Simulation summary

Formula, Symmetry, System, Method, "Formation energy (charge +1, Fermi level at VBM) [eV]", "Formation energy (charge 0, Fermi level at VBM) [eV]"
Y₂Hf₂O₅Se₂, "I4/mmm, no. 139", "fluorine replacing selenium, at the defect's most favorable μ limit", r2SCAN with HSE06 band edges, -1.07, 1.99